DFT results

formula  symmetry  functional  result
K₂AgTlF₆  Fm3̄m  DFT (PBEsol)  unit cell volume 718.4 Å³; number of atoms in the cell 40; volume per atom 17.96 Å³
AsTaBr₈  P2/m  PET-OMat-S+D3(BJ) (machine-learned potential)  volume of the unit cell (Z = 1) 297.7 Å³; volume per atom 29.77 Å³
CrMnRuSi  Imm2  r2SCAN meta-GGA  cell volume (Z = 2) 103.2 Å³; volume per atom 12.90 Å³
FeIn₃₁Sn₁₆Se₁₆  P2  r2SCAN+rVV10  volume of the unit cell (Z = 1) 2065 Å³
CaCoPtO₆  P312  PET-OMat-S (machine-learned potential)  unit cell volume 112.1 Å³; number of atoms in the cell 9
Y₂FeC₂  C2/m  PET-OMat-S (machine-learned potential)  cell volume V (Z = 4) 311.7 Å³; volume per atom 15.59 Å³
Zr₄NiCo  I422  HSE06 hybrid DFT  unit-cell volume 218.3 Å³; number of atoms in the cell 12
Au₅In  P6̄2m  OFR2  unit-cell volume 106.1 Å³; number of atoms in the cell 6
Lu₄HfZrN₆  C2/m  SevenNet-l3i5 (machine-learned potential)  conventional cell volume (24 atoms) 307.1 Å³
barium tetragermanate  P321  r2SCAN meta-GGA  cell volume V (42 atoms) 559.0 Å³
CuAl₃  P4/mmm  PET-OMat-S (machine-learned potential)  cell volume V (4 atoms) 59.48 Å³
C6H5FN2S2  P21/c  rVV10  volume of the conventional unit cell 703.2 Å³; number of formula units Z 4
AgHgSc₂Au₄Si₄  Imm2  rMS-RPBEl  conventional cell volume 428.3 Å³; number of atoms in the cell 24; volume per atom 17.85 Å³
AsSb3Se2Te4  R3m  DFT-LDA  conventional cell volume (hexagonal axes) 841.9 Å³; number of atoms in the cell 30; volume per atom 28.06 Å³
SrPbCu₂As₂  P3̄m1  r2SCAN meta-GGA  cell volume 131.2 Å³; number of formula units Z 1
YCuF₆  R3̄m  r2SCAN meta-GGA  volume of the unit cell (hexagonal axes) 262.3 Å³; number of atoms in the cell 24